Calculated properties

MS-B86bl predicts that CuInBi (space group P6₃mc, No. 186) has a volume of the conventional unit cell of 142.0 Å³ and a number of formula units Z of 2.
GGA-PBE predicts that CsRbS (space group F4̄3m, No. 216) has a conventional cell volume of 520.0 Å³ and a number of formula units Z of 4.
r²SCAN gives BaPt (space group Pm3̄m, No. 221) a unit cell volume (2 atoms) of 56.12 Å³.
r²SCAN predicts that ScCu4Cd (space group F-43m) has a unit cell volume (24 atoms) of 341.8 Å³.
GGA-PBEsol gives Cd₃Hg₄SSe₆ (space group Cm, No. 8) a conventional cell volume (28 atoms) of 788.4 Å³.
r²SCAN gives Li₂CoAlS₄ (space group P2/c, No. 13) a unit-cell volume of 241.4 Å³, a number of formula units Z of 2 and a volume per atom of 15.09 Å³.
MACE-MPA-0 (machine-learned potential) gives V₅Pb (space group Cmmm, No. 65) a unit cell volume of 179.8 Å³, a number of formula units Z of 2 and a volume per atom of 14.98 Å³.
rVV10 predicts that CdSn5Se6 (space group Pmm2) has a cell volume of 335.2 Å³ and a number of atoms in the cell of 12.
GGA-PBEsol gives MgYCuP2 (space group P3m1) a cell volume (Z = 1) of 91.90 Å³ and a volume per atom of 18.38 Å³.
GGA-PBEsol predicts that Y₂Sc₃N₅ (space group R3̄m, No. 166) has a unit-cell volume (hexagonal axes, Z = 3) of 372.4 Å³ and a volume per atom of 12.41 Å³.
r²SCAN predicts that MgInSiN₃ (space group Cc, No. 9) has a unit cell volume of 289.2 Å³ and a number of atoms in the cell of 24.
r²SCAN gives ScAlB (space group P3̄m1, No. 164) a unit cell volume (Z = 2) of 89.22 Å³.